First-principles data

We ran r2SCAN with HSE06 band edges on LaGe on c-BN(110) (remark: this method failed its lab check) and found that its Schottky barrier height for electrons is 2.47 eV and its Schottky barrier height for holes is 3.31 eV.
When Hf2ZrGeO8 (I-42m) is calculated with r²SCAN, the mean on-site interatomic force constant (IFC) for Hf is 376 N/m, the mean on-site interatomic force constant (IFC) for Zr is 333 N/m, the mean on-site interatomic force constant (IFC) for Ge is 521 N/m and the mean on-site interatomic force constant (IFC) for O is 250 N/m.
When amorphous Nb63Ti37 oxide is calculated with r2SCAN+rVV10 (remark: a learned potential made the glass), the harmonic phonon specific heat at 100 K is 0.211 J g⁻¹ K⁻¹, the harmonic phonon specific heat at 150 K is 0.327 J g⁻¹ K⁻¹, the harmonic phonon specific heat at 200 K is 0.417 J g⁻¹ K⁻¹, the harmonic phonon specific heat at 250 K is 0.485 J g⁻¹ K⁻¹, the harmonic phonon specific heat at 300 K is 0.536 J g⁻¹ K⁻¹ and the harmonic phonon specific heat at 400 K is 0.603 J g⁻¹ K⁻¹.
When Ag2 Cd1 Si1 Te4 (I-42m) is calculated with r2SCAN+rVV10, the mean on-site interatomic force constant (IFC) for Ag is 57 N/m, the mean on-site interatomic force constant (IFC) for Cd is 66 N/m, the mean on-site interatomic force constant (IFC) for Si is 170 N/m and the mean on-site interatomic force constant (IFC) for Te is 117 N/m.
We ran r²SCAN on BaY2Ge3O10 (P21/m) (at 600 K) and found that its frequency at which the normalised accumulated lattice thermal conductivity for 100 nm crystallites reaches 50% is 57 cm^-1 and its frequency at which the normalised accumulated lattice thermal conductivity for 100 nm crystallites reaches 90% is 264 cm^-1.
We ran r²SCAN on Ir3 Y7 (P6₃mc) and found that its mean net atomic charge of Y from Bader analysis is 1.24 e and its mean net atomic charge of Ir from Bader analysis is -2.91 e.
We ran HSE on F5 Na1 Se1 (Pnma) and found that its calculated E_g^dir is 7.00 eV and its calculated SOC-corrected band gap is 6.95 eV.
When Mg substituting for Al (MgAl) in chalcopyrite copper aluminum disulfide (I-42d) (at the allowed chemical potentials that minimize its formation energy) is calculated with r2SCAN with HSE06 band edges, the formation energy in the 0 charge state with the Fermi level at the valence band maximum is 1.23 eV and the formation energy in the -1 charge state with the Fermi level at the valence band maximum is 1.35 eV.
We ran r2SCAN+rVV10 with HSE06 band edges on a vacancy on the La sublattice (VLa) in Au1 Ba1 La1 S2 Se1 (Cmcm) (at the allowed chemical potentials that minimize its formation energy) and found that its formation energy in the +1 charge state with the Fermi level at the valence band maximum is 2.40 eV, its formation energy in the -1 charge state with the Fermi level at the valence band maximum is 3.34 eV and its formation energy in the -3 charge state with the Fermi level at the valence band maximum is 4.84 eV.
When Al3 As1 P2 (Cmc2₁) is calculated with r²SCAN, the lattice parameter a is 3.913 Å, the length of lattice vector b is 20.33 Å and the lattice parameter c is 6.428 Å.
When Fe1 Pd1 Sc2 (P4/mmm) is calculated with r²SCAN, the absorption cross section per particle volume (C_abs/V) for a small sphere immersed in water, 400 to 700 nm is 21 μm²/μm³ and the absorption cross section per particle volume (C_abs/V) for a small sphere immersed in water, 700 to 1350 nm is 5.7 μm²/μm³.
We ran r2SCAN+rVV10 on MnNi7 (Fm-3m) and found that its density of electronic states g(E) within roughly 0.2 eV on either side of the Fermi level is 0.889 states/eV per atom, its spin polarization near the Fermi level is -69.07 % and its largest atomic spin magnetic moment is 3.556 Bohr magnetons.
When Ca1 Cl6 K1 Mo1 (P-31c) is calculated with r2SCAN with spin–orbit coupling, the MCA constant is -0.017 MJ/m³, the E_MAE is -0.028 meV per magnetic atom and the spin magnetisation is 0.13 T.
When Ba3 Fe1 O6 Rh1 (R-3c) (absolute temperature 300 K) is calculated with r2SCAN+U, the 50% thermal conductivity accumulation frequency is 57 cm^-1 and the 90% thermal conductivity accumulation frequency is 198 cm^-1.
When Ti2NS2 (P-3m1) is calculated with r²SCAN, the G is 33 GPa and the Young modulus is 83 GPa.
We ran r²SCAN on Ag2 Au1 Mg3 Y3 (P-62m) and found that its G is 20.1 GPa, its Young modulus is 54.7 GPa, its Poisson's ratio ν is 0.36, its mass density is 5.97 g/cc, its bulk modulus (K) is 65.8 GPa and its universal anisotropy index A^U is 2.1.
We ran HSE on a freestanding sheet of Pt2 S1 Se7 Sn2 (Cm) (1 monolayer) and found that its electron band mass is 0.45 m_e.
We ran r²SCAN on Mg2 S1 Se1 (R-3m) and found that its Se 4p orbital occupancy per atom is 5.4, its occupied Se 4p band centre relative to the VBM is -2.11 eV, its S 3p orbital occupancy per atom is 5.5 and its occupied S 3p band centre relative to the VBM is -2.63 eV.
When negative charge carriers (e⁻) in tricalcium silicate (Ca₃SiO₅) (P6₃mc) is calculated with HSE06 with spin–orbit coupling, the maximum S²σ/τ at 300 K is 2.9 ×10¹⁰ W/(m K² s), the maximum S²σ/τ at 600 K is 8.0 ×10¹⁰ W/(m K² s) and the maximum S²σ/τ at 900 K is 14 ×10¹⁰ W/(m K² s).
When valence-band holes in skutterudite cobalt triarsenide is calculated with r2SCAN with spin–orbit coupling (remark: The undoped crystal's own electrons and holes change the coefficient by 10 μV/K or more up to 10¹⁹ per cm³ at 600 K and up to 10¹⁹ at 900 K, and the second set's often at heavier doping and lower temperature too. Those values hang on the gap, and on giving electrons and holes the same relaxation time. r2SCAN usually makes a gap too narrow. HSE06 gives these bands a gap of 0.58 eV), the S at carrier concentration 1e+18 cm⁻³ and T = 600 K is 106 uV/K, the S at carrier concentration 1e+19 cm⁻³ and T = 600 K is 114 uV/K and the S at carrier concentration 1e+20 cm⁻³ and T = 600 K is 54 uV/K.
When Mo (110)/1L-WSe₂ is calculated with r2SCAN+rVV10, the work of separation without relaxation is 1.28 J m-2, the interlayer distance is 2.53 Å, the work function Φ of the contact is 4.77 eV and the change in E_vac after adding the 2D layer is -0.584 eV.
We ran HSE06 with spin–orbit coupling on valence-band holes in niobium arsenide (NbAs) (I4₁md) and found that its S at carrier concentration 1e+18 cm⁻³ and T = 600 K is 0 uV/K, its S at carrier concentration 1e+19 cm⁻³ and T = 600 K is 5 uV/K, its S at carrier concentration 1e+20 cm⁻³ and T = 600 K is 50 uV/K and its S at carrier concentration 1e+21 cm⁻³ and T = 600 K is 56 uV/K.
When a MoSeTe/Bi₂Te₂S van der Waals heterostructure is calculated with r2SCAN+rVV10 (remark: unreliable, as it has next to no gap), the adhesion energy is 15.6 meV/Å^2, the interlayer distance is 3.77 Å and the interface dipole Δ is -0.0696 eV.
When Cu2 Fe1 Pt1 (Pmm2) is calculated with r²SCAN, the magnitude of the spin contribution to the iron magnetic moment in the presence of SOC is 3.22 Bohr magnetons and the magnitude of the spin contribution to the platinum magnetic moment in the presence of SOC is 0.27 Bohr magnetons.
When the (110) Ho2 In1 Pd2 surface (P4/mbm) (terminated by a half-occupied layer of Ho over Pd) is calculated with r²SCAN, the E_vac − E_F is 3.5 eV.
We ran rMS-RPBEl on Mg2 O4 V1 (C2/m) and found that its largest atomic spin magnetic moment is 1.011 Bohr magnetons.
When As1 Pd7 (Fm-3m) is calculated with r²SCAN, the ε_2^inter(3 eV) is 12 and the ε_2^inter(5 eV) is 5.2.
We ran GGA-PBEsol on Al2 Hg1 (Fm-3m) (remark: without LO-TO splitting) and found that its top zone-centre optical mode is 222 cm^-1.
When Au4 Sr1 Zn2 (I4/mmm) is calculated with r²SCAN, the N(E_F) with SOC is 0.25 per eV per atom.
We ran r2SCAN and HSE06 on Ba3 Nb1 O6 (P1) (remark: signs depend on the cell's orientation) and found that its piezoelectric coefficient d31 is 1.5 pC/N, its piezoelectric coefficient d32 is -0.1 pC/N, its piezoelectric coefficient d33 is -2.3 pC/N, its piezoelectric coefficient d34 is -3.2 pC/N, its piezoelectric coefficient d35 is 2.3 pC/N and its piezoelectric coefficient d36 is 1.5 pC/N.
When PbFCl-type barium fluorochloride is calculated with r²SCAN, the ω_max is 337 cm^-1, the frequency of the highest longitudinal optical (LO) mode at the Γ point is 337 cm^-1, the phonon band center is 155 cm^-1, the Debye temperature from the first moment of the phonon density of states is 298 K, the widest phononic band gap is 0 cm^-1 and the vibrational zero-point energy is 28.9 meV per atom.
We ran r²SCAN on Mn2 Nb1 Ni9 (P4/mmm) (remark: the magnetic order is undecided) and found that its largest site-resolved magnetic moment is 3.67 Bohr magnetons, its μ_0M_s is 0.95 T, its magnitude of the spin polarization at the Fermi level is 16 % and its E(lowest non-FM order) − E(FM) is 0.0 meV per magnetic atom.